When wurtzite InN [P6$_{3}$mc, no. 186] is calculated with r²SCAN, the volume of the conventional unit cell is 62.36 Å³, the number of atoms in the cell is 4 and the volume per atom is 15.59 Å³.
When Os7Ru2As6 [R3] is calculated with SevenNet-0 (machine-learned potential), the volume of the conventional unit cell (hexagonal axes) is 729.9 Å³, the number of atoms in the cell is 45 and the volume per atom is 16.22 Å³.